Calculated properties

compound  space group  system  method  remark  result  expt.
LaZn2InAl  I-4m2  (001) surface, ending in half a plane of Zn over La and, on the other side, ending in half a plane of Zn over InAl  r2SCAN meta-GGA  -  mean surface energy 1.49 J/m²; mean tensile surface stress averaged over directions 0.9 N/m  -
Fr3UBr6  P21/c  -  r2SCAN+U  -  mean Bader charge (Fr) 0.87 e; mean Bader charge (U) 2.03 e; mean Bader charge (Br) -0.77 e  -
trigonal Cu$_2$Ag$_2$Au$_3$Zn$_4$  P$\bar{3}$m1, #164  -  r2SCAN meta-GGA  elastically unstable  elastic constant (C11) 162 GPa; elastic constant (C12) 113 GPa; elastic constant (C13) 87.0 GPa; elastic constant (C33) 152 GPa; elastic constant (C44) 7.5 GPa; elastic constant (C14) -23.1 GPa  -
rhombohedral Y$_6$TcO$_{12}$  R$\bar{3}$, #148  -  r2SCAN shifted to the HSE06 gap  -  computed onset above band gap 0.12 eV; onset of direct absorption at 10 per μm 3.28 eV; direct absorption at 589 nm 0.00 per μm; efficiency of an ideal solar cell 0.5 μm thick by direct absorption 12.2 %  -
tetragonal ZnAs$_2$ (zinc diarsenide)  P4$_3$2$_1$2, #96  -  r2SCAN meta-GGA  -  shear modulus 35.7 GPa; Young's modulus 89.8 GPa; Poisson ratio 0.26; density 5.11 g/cm³; hydrostatic bulk modulus 61.4 GPa; universal anisotropy index 0.25  ZnAs2 (P21/c): bulk modulus = 56 GPa; ZnAs2 (monoclinic, P21/c): density = 4.94 g/cm³
cubic Mn$_3$Co$_3$Si$_2$  Pn$\bar{3}$m, #224  -  r2SCAN meta-GGA  -  largest atomic moment 3.02 μB; magnetisation 1.06 T; size of the spin polarisation at Fermi level 100 %; lead of parallel spins over the best other order -95 meV per magnetic atom  -
tetragonal TiW$_4$ (1 1 0) surface  I4/m, #87  d$_{slab}$ = 10.0 Å  r2SCAN meta-GGA  -  surface energy 4.00 J/m²  -
triclinic ordered Sr$_4$BeGe$_{0.5}$Si$_{2.5}$B$_2$O$_{14}$  P1, #1  -  r2SCAN meta-GGA  -  density 4.03 g/cm³; energy above competing phases 22 meV/atom; cohesive energy 6.25 eV/atom  -
Ni4Nb2O9  Pbcn  -  r2SCAN+U shifted to the HSE06 gap  -  refractive index at long wavelengths 2.20; electronic permittivity 4.85; refractive index at 589 nm 2.27; birefringence at long wavelengths 0.058; birefringence at 589 nm 0.068; Abbe number 25  -
trigonal SrMg$_5$As$_4$  P$\bar{3}$m1, #164  -  HSE06 hybrid DFT  -  computed smallest direct gap 1.921 eV  -
YIn2IO8  Cmmm  -  r2SCAN meta-GGA  -  nearest neighbours (I–O) 1.88 Å; nearest neighbours (In–O) 2.10 Å; nearest neighbours (Y–O) 2.13 Å  -
monoclinic Li$_2$B$_6$O$_9$F$_2$  Cc, #9  -  r2SCAN meta-GGA  -  bulk over shear modulus 2.01; longitudinal sound speed 5.46 km/s; transverse sound speed 2.99 km/s; mean sound speed 3.33 km/s; Debye temperature 456 K; minimum lattice thermal conductivity 1.3 W/(m K)  -
cubic Ge(100) with a cubic MnSe(100) overlayer  -  -  r2SCAN+rVV10 with HSE06 band edges  -  valence offset (film less substrate) -1.10 eV; conduction offset (film less substrate) 0.43 eV  -
tetragonal LaNiRuAs$_2$  P4/nmm, #129  -  r2SCAN meta-GGA  -  volume 17.6 Å³ per atom  -
rhombohedral HgGaSbTe  R3m, #160  -  r2SCAN+rVV10  -  volume 31.3 Å³ per atom  -
monoclinic ordered Ba$_{0.5}$Sr$_{0.25}$Ca$_{0.25}$O  P2/m, #10  -  r2SCAN meta-GGA  -  energy of formation -2.86 eV per atom  -